W6Ni6C (space group Fd-3m) was studied in DFT-r2SCAN, where its electron-phonon coupling strength equals 0.34, its partial λ of the lowest three phonon branches relative to λ_tot equals 3 %, its T_c equals 0.00 K, its anisotropic superconducting transition temperature equals 0.00 K, its electronic specific heat coefficient γ including electron-phonon enhancement equals 33 mJ/(K² mol of formula units) and its total density of states at E_F (spin up + spin down) equals 0.79 per eV per atom.
A sheet of ordered Ga0.5Al0.5Se0.5S0.5 (space group P3m1, trigonal) (4-layer) was studied in HSE06+D3, where its cleaving energy equals 0.23 J/m^2.
K3Hg2 (space group Immm, orthorhombic) was studied in DFT-r2SCAN, where its ⟨V_Bader⟩(K) equals 29.0 Å3 and its ⟨V_Bader⟩(Hg) equals 61.3 Å3.
The (10-11) surface of Ag2Cr2TiSe6 (space group P-31m) (8.3 Å film) was studied in DFT-HSE06, where its calculated band gap equals 1.02 eV.
Within DFT-r2SCAN, NaAlW2O8 (space group C2/c) is found to have a B/G ratio of 1.89, a longitudinal sound velocity of 3.73 km/s, a v_t of 2.08 km/s, a Debye sound velocity v_D of 2.31 km/s, a Debye characteristic temperature of 286 K and a lower limit of lattice thermal conductivity of 0.76 W/m·K.
Within r2SCAN+rVV10, Hf0.55Al0.45O1.775 glass (remark: a learned potential made the glass) is found to have a density of 7.236 g/cc, a Young's modulus of 162.660 GPa, a mean coordination of the cations of 5.650, a mean bond length of 1.997 angstrom and a ΔE_form of -3.515 eV atom⁻¹.
Au2CSe (space group P1, triclinic) was studied in r2SCAN+rVV10, where its cell volume per atom equals 18.0 Å^3/atom.
AgGaI3Br (space group P1) was studied in r2SCAN+rVV10, where its ΔH_f equals -0.55 eV atom⁻¹.
Au substituting for Sn in rutile SnO2 (space group P42/mnm) (25% Au) was studied in DFT-PBEsol, where its calculated HOMO-LUMO gap equals 0.000 eV.
GdInSe2 (space group R-3m, rhombohedral) was studied in DFT-HSE06, where its calculated E_g^dir equals 1.15 eV.
C25H32N2O7 (space group P1, triclinic) was studied in r2SCAN+rVV10, where its C44 equals 4.1 GPa, its C55 equals 4.7 GPa, its C66 equals 3.7 GPa, its C14 equals 1.6 GPa, its C15 equals 0.6 GPa and its C16 equals -2.5 GPa.
Cu2FeI4 (space group I-42m) was studied in DFT-HSE06, where its calculated E_g^dir equals 2.48 eV and its calculated fundamental gap including spin–orbit effects equals 2.38 eV.